First-principles data

Y8CAs3Te3 in R-3m, No. 166; r2SCAN+rVV10; average interband ε₂ between 800 and 2500 nm: 5.9
LaNiIr in P-6m2, No. 187; r²SCAN; volume-normalized absorption cross section of a small nanosphere in water (400–700 nm): 10 μm²/μm³; volume-normalized absorption cross section of a small nanosphere in water (700–1350 nm): 2.6 μm²/μm³
HfCuIn2 in P4/mmm, No. 123; r²SCAN; heat of formation: -0.16 eV atom⁻¹
Na4HF3 in Pm-3m; HSE06; volume per atom: 12.8 A^3/atom
cubic La2O3; Boltzmann equation in the hybrid HSE06; relative coherence contribution to the lattice thermal conductivity at 300 K (BTE, HSE06): 12.16 %; max/min LTC anisotropy at 300 K (DFT-HSE06 + BTE): 1.00; phonon thermal conductivity κph at 300 K in the direction of poorest heat conduction, calculated with HSE06: 6.37 W/(m K); average phonon broadening relative to mode frequency at 300 K from the BTE with the HSE06 hybrid functional: 2.44 %; average lattice thermal conductivity at 300 K from the Boltzmann transport equation (HSE06): 6.37 W/(m K)
TlCoF6 in R-3, No. 148; PBEsol+U; spin polarisation of the electronic states near the Fermi level: -100 %; max. atomic spin moment ms: 3.286 μB
PdAuAl4, (101) film, about 14 Å thick ({111} on the underlying cubic axes), with Ga for the outermost Al; PBEsol (remark: doubtful); density of states within about 0.2 eV of the Fermi energy: 0.437 states/eV per atom
C12H8O4N2 in P-1, No. 2; r2SCAN+rVV10; average QTAIM charge of C: 0.46 e; average QTAIM charge of H: 0.25 e; average QTAIM charge of O: -1.24 e; average QTAIM charge of N: -1.28 e
TaWMo2Co12 in P-6m2; r²SCAN (remark: doubtful: it includes the strain energy of another functional's geometry); heat of formation: 0.05 eV atom⁻¹
BaB2S4 in Cc, No. 9; GW (G₀W₀@r2SCAN); computed Eg (direct): 4.48 eV; quasiparticle residue at the top of the valence band: 0.78; quasi-particle pole strength at the conduction band bottom: 0.81; computed fundamental gap including spin–orbit effects: 4.39 eV; computed lowest direct bandgap including spin-orbit interaction: 4.48 eV
Y2CuZn2 in C2/m, No. 12; r²SCAN; second-order elastic constant C44: 39.4 GPa; second-order elastic constant C55: 24.8 GPa; second-order elastic constant C66: 22.9 GPa; second-order elastic constant C15: 6.9 GPa; second-order elastic constant C25: 5.1 GPa; second-order elastic constant C35: -7.4 GPa
Sn2(PO4)Cl in Ama2, No. 40; r²SCAN; Kurtz–Perry effective second-harmonic generation coefficient dKP: 1.14 pm/V; maximum SHG coefficient d for parallel pump and harmonic polarizations: 1.65 pm/V; Miller's delta: 0.038 pm/V
CeCu2Si2 in I4/mmm, No. 139; r²SCAN; average QTAIM charge of Ce: 1.49 e; average QTAIM charge of Cu: -0.28 e; average QTAIM charge of Si: -0.47 e
Li3Mo(PO4)2 in C2/m; HSE06; max. abs. magnetic moment per Mo atom (within atomic spheres): 1.79 μB
C2HN3 in Cmc21; r²SCAN; mean phonon frequency ⟨ω⟩ for C atoms: 931 1/cm; mean phonon frequency ⟨ω⟩ for H atoms: 1769 1/cm; mean phonon frequency ⟨ω⟩ for N atoms: 806 1/cm
Hf2ZrGa3Al6 in Fmmm, No. 69; vdW-DF2 (remark: doubtful: it includes the strain energy of another functional's geometry); energy of mixing ΔE_mix (reference states: HfGaAl2 and ZrGaAl2, both in space group I4/mmm): 0.024 meV atom⁻¹